crystal	space group	functional	result
trigonal Ga6ON5	P3m1, #156	r²SCAN	cell volume 279.6 Å³; number of atoms in the cell 24; volume per atom 11.65 Å³
cadmium telluride	-	MS2	volume of the conventional unit cell (8 atoms) 273.8 Å³; volume per atom 34.23 Å³
monoclinic iron phosphorus trisulfide	C2/m, #12	rVV10	conventional cell volume (20 atoms) 392.9 Å³; volume per atom 19.64 Å³
tetragonal IrNiSn4	P4/mmm, #123	HISS	unit cell volume 121.0 Å³; number of atoms in the cell 6; volume per atom 20.17 Å³
monoclinic CuAlSTe	Cc, #9	r²SCAN	unit cell volume 359.1 Å³; number of formula units Z 4
orthorhombic bismuth sulfobromide	Pnma, #62	rev-vdW-DF2	conventional cell volume 359.8 Å³; number of formula units Z 4
cubic Li2SmNd	Fm-3m, #225	r²SCAN	unit cell volume 497.2 Å³; number of formula units Z 4
InBN2	R3m	PET-OMat-S (machine-learned potential)	volume of the conventional unit cell (hexagonal axes) 129.1 Å³; number of atoms in the cell 12
CsCl-type DyAl	-	r²SCAN	unit cell volume (2 atoms) 46.02 Å³; volume per atom 23.01 Å³
tetragonal Au2ZnSnTe4	I-42m, #121	PET-OMat-S (machine-learned potential)	unit-cell volume (16 atoms) 522.7 Å³
trigonal BaInGe	P3m1, #156	PET-OMat-S (machine-learned potential)	unit cell volume (3 atoms) 98.00 Å³
monoclinic RhAlBr6	C2, #5	rVV10	unit-cell volume (16 atoms) 432.0 Å³; volume per atom 27.00 Å³
tetragonal VRhGa	I4mm, #107	r²SCAN	volume of the conventional unit cell (Z = 2) 81.32 Å³
orthorhombic Sc3NiC4	Immm, #71	GGA-PBE	volume of the unit cell 179.2 Å³; number of formula units Z 2
rhombohedral Pb4SnSe3Te2	R-3m, #166	HSE	unit cell volume (hexagonal axes, Z = 3) 927.5 Å³
HfNb3O8	I-42m	GGA-PBEsol	cell volume V 251.6 Å³; number of atoms in the cell 24; volume per atom 10.48 Å³
monoclinic FeCo4Ga	C2/m, #12	r²SCAN	volume of the conventional unit cell (Z = 2) 137.8 Å³; volume per atom 11.48 Å³
HfZr7	P-6m2	r²SCAN	cell volume V 187.0 Å³; number of formula units Z 1
triclinic SiAsS	P-1, #2	vdW-DF3-opt1	unit cell volume 135.4 Å³; number of formula units Z 2
IrSe2	P-3m1	LDA	cell volume V (Z = 1) 56.52 Å³
hexagonal Ba2Ge3Si	P-6m2, #187	r²SCAN	unit cell volume 166.0 Å³; number of formula units Z 1
C40 chromium disilicide	P6222, #180	PW91	conventional cell volume (Z = 3) 107.6 Å³
tetragonal Sr2RuZnO6	I4/m, #87	GGA-PBEsol	unit-cell volume (Z = 2) 241.0 Å³
rhombohedral LAO	-	GGA-PBE	cell volume V (hexagonal axes, 30 atoms) 334.4 Å³